Simulation summary

1. NaYIn<sub>2</sub>Br<sub>6</sub> in R3: r²SCAN frequency of the lowest Γ-point optical mode (negative values denote imaginary frequencies) 29.20 1/cm, mean high-frequency relative permittivity 3.708, isotropically averaged refractive index n(λ → ∞) 1.925, linear birefringence (e-ray index minus o-ray index) -0.034
2. MgCr<sub>3</sub>(SO<sub>4</sub>)<sub>6</sub> in R3: r²SCAN+U single-crystal elastic constant C11 107 GPa, single-crystal elastic constant C12 16.0 GPa, single-crystal elastic constant C13 39.7 GPa, single-crystal elastic constant C33 97.1 GPa, single-crystal elastic constant C44 51.2 GPa, single-crystal elastic constant C14 -6.8 GPa